At the HSE06 hybrid DFT level, orthorhombic Ga6AlPSb6 (space group Imm2, no. 44) shows a unit cell volume of 771.7 Å³ and a number of formula units Z of 2. According to r2SCAN+rVV10, triclinic Ba8Pd2As (space group P-1, no. 2) has a unit cell volume of 480.0 Å³ and a number of atoms in the cell of 11. According to r2SCAN meta-GGA, trigonal Cd2AuSbS4 (space group P-3m1, no. 164) has a unit cell volume (8 atoms) of 209.8 Å³ and a volume per atom of 26.22 Å³. At the r2SCAN meta-GGA level, tetragonal FeTiTaO6 (space group P4_2nm, no. 102) shows a unit cell volume (18 atoms) of 195.5 Å³ and a volume per atom of 10.86 Å³. According to r2SCAN meta-GGA, orthorhombic lithium fluoroborate (LiBF4) (space group Cmcm, no. 63) has a unit cell volume of 246.7 Å³, a number of atoms in the cell of 24 and a volume per atom of 10.28 Å³. At the HSE06 hybrid DFT level, Ag3AsSe4 (space group P-43m) shows a unit cell volume of 212.8 Å³ and a number of formula units Z of 1. At the DFT (PBE) level, GeSi5C5Sn (space group Cm) shows a unit cell volume (24 atoms) of 316.0 Å³. According to SCAN+rVV10, Mg4IrPtAl2 (space group P-6m2) has a unit cell volume (Z = 1) of 137.2 Å³ and a volume per atom of 17.15 Å³. According to HSE06+D3, monoclinic Cu3PdSbSe5 (space group P2_1/m, no. 11) has a unit cell volume (20 atoms) of 411.2 Å³ and a volume per atom of 20.56 Å³. At the HSE06 hybrid DFT level, hcp Pb (space group P63/mmc) shows a unit cell volume (2 atoms) of 61.27 Å³ and a volume per atom of 30.64 Å³. According to r2SCAN meta-GGA, monoclinic NiMn2Se4 (space group C2/m, no. 12) has a unit cell volume of 266.4 Å³ and a number of atoms in the cell of 14. At the SevenNet-0 (machine-learned potential) level, trigonal Mg2Cd6S7Se (space group P3m1, no. 156) shows a unit cell volume of 414.6 Å³ and a number of formula units Z of 1.